First-principles data

compound, symmetry, method, result
Ca2BeWO6, "Fm-3m, No. 225", DFT-r2SCAN, conventional cell volume (40 atoms) 419.2 Å³
magnesium sulfide, "R3m, No. 160", DFT-HSE06, "conventional cell volume (hexagonal axes, Z = 9) 407.7 Å³"
Zr5FeBi2, "Pbam, No. 55", DFT-r2SCAN, conventional cell volume 361.8 Å³; number of atoms in the cell 16; volume per atom 22.61 Å³
ZrCu4Ga, "F-43m, No. 216", r²SCAN+rVV10, conventional cell volume (Z = 4) 326.0 Å³
NiAl2, I4/mcm, DFT-HSE06, conventional cell volume 165.1 Å³; number of formula units Z 4
Mg2PI, "R3m, No. 160", vdW-DF-cx, "conventional cell volume (hexagonal axes, Z = 3) 366.3 Å³"
CuGaP, "Pmm2, No. 25", r²SCAN+rVV10, conventional cell volume (75 atoms) 1277 Å³
copper zinc silicon selenide, "P1, No. 1", DFT-HSE06, conventional cell volume (Z = 2) 344.5 Å³
Pd5Al3, "Cmmm, No. 65", DFT-PBEsol, conventional cell volume 225.9 Å³; number of formula units Z 2; volume per atom 14.12 Å³
PdCd, "Pm-3m, No. 221", DFT-r2SCAN, conventional cell volume 33.93 Å³; number of atoms in the cell 2
Fr3FeF6, "Fm-3m, No. 225", DFT-HSE06, conventional cell volume (Z = 4) 913.1 Å³
Na2PbF6, P-31m, r²SCAN+rVV10, conventional cell volume 125.4 Å³; number of atoms in the cell 9; volume per atom 13.93 Å³
hafnium silicon telluride, "P4/nmm, No. 129", HSE06+D3, conventional cell volume 121.2 Å³; number of atoms in the cell 6
KV15F48, P-1, r²SCAN+U, conventional cell volume 819.2 Å³; number of atoms in the cell 64
Nb4InGeN2, P-6m2, DFT-PBEsol, conventional cell volume (Z = 1) 116.5 Å³
silicon disulfide, "Pmna, No. 53", DFT-r2SCAN, conventional cell volume (12 atoms) 293.9 Å³